Calculated properties

Crystal, Symmetry, Method, Result
Zn2InSbN4, Pmn21, r²SCAN+rVV10, volume of the conventional unit cell 213.8 Å³; number of atoms in the cell 16
Si₆GeC₂Sn₃, "Cm, monoclinic", rev-vdW-DF2, volume of the conventional unit cell 466.7 Å³; number of atoms in the cell 24
Hf2MoPd, Fm-3m, GGA-PBEsol, volume of the conventional unit cell 278.9 Å³; number of formula units Z 4; volume per atom 17.43 Å³
AuLiCuPSe₄, "I4̄, tetragonal", MACE-MPA-0 (machine-learned potential), volume of the conventional unit cell (Z = 2) 366.6 Å³
tetragonal CsAuBr₃ perovskite, "I4/mmm, tetragonal", r²SCAN+D3, volume of the conventional unit cell 674.4 Å³; number of atoms in the cell 20
MnInAsSe, "R3m, rhombohedral", r²SCAN, "volume of the conventional unit cell (hexagonal axes, 12 atoms) 322.9 Å³"
CoPd₂Ni, "Cm, monoclinic", optB88-vdW, volume of the conventional unit cell 105.9 Å³; number of formula units Z 2
Ga₄TiO₈, "C2/m, monoclinic", HSE, volume of the conventional unit cell 289.9 Å³; number of formula units Z 2
ZrSnTe, "P4/nmm, tetragonal", MACE-MPA-0 (machine-learned potential), volume of the conventional unit cell (6 atoms) 146.6 Å³
V₆N₂O, "P3̄1m, trigonal", r²SCAN+rVV10, volume of the conventional unit cell (9 atoms) 93.71 Å³
Ba₂TiSnO₆, "Fm3̄m, cubic", r²SCAN, volume of the conventional unit cell (40 atoms) 536.1 Å³
Zn₂Hg₂SSe₃, "P3m1, trigonal", MACE-MPA-0 (machine-learned potential), volume of the conventional unit cell 209.8 Å³; number of atoms in the cell 8